Computed values

Au2Ga3Al (P4/nmm) by DFT (r2SCAN) -> magnetic moment 0.00 μB/formula unit
VLiTe3O12 (P2, monoclinic) by PBE+U -> magnetic moment 0.00 μB/formula unit
SnNiPoO (P4/nmm, tetragonal) by r2SCAN+rVV10 -> magnetic moment 0.00 μB/formula unit
W8Cu7PbO32 (C2, monoclinic) by r2SCAN+U (remark: the magnetic order is undecided) -> magnetic moment 1.00 μB/formula unit
Hf2BCl2 (R-3m, rhombohedral) by rev-vdW-DF2 -> magnetic moment 0.00 μB/formula unit
Ni4CoZr (F-43m, cubic) by DFT (r2SCAN) -> magnetic moment 2.63 μB/formula unit
Si4TeSe7 (P2, monoclinic) by DFT (r2SCAN) -> magnetic moment 0.00 μB/formula unit
Sn2AuNi9 (P4/mmm, tetragonal) by DFT (PBEsol) (remark: another spin order may be lower) -> magnetic moment 1.61 μB/formula unit
AlK3Sb2 (Ibam, orthorhombic) by r2SCAN+rVV10 -> magnetic moment 0.00 μB/formula unit
Heusler SnCo2Mn by hybrid DFT (HSE06) -> magnetic moment 6.07 μB/formula unit
Mn2FePt9 (P-3m1) by MS-B86bl (remark: another spin order may be lower) -> magnetic moment 13.21 μB/formula unit
GaZn2CuTe4 (I-4, tetragonal) by DFT (r2SCAN) -> magnetic moment 0.00 μB/formula unit
Ni2BiSbO6 (P-1, triclinic) by r2SCAN+U+rVV10 -> magnetic moment 0.00 μB/formula unit
Hf5Pb2N4 (P-6m2, hexagonal) by DFT (r2SCAN) -> magnetic moment 0.00 μB/formula unit
Pt3Co2 (I4/mmm, tetragonal) by r2SCAN+SOC -> magnetic moment 5.17 μB/formula unit
GaCdSbTe (R3m, rhombohedral) by r2SCAN+rVV10 -> magnetic moment 0.00 μB/formula unit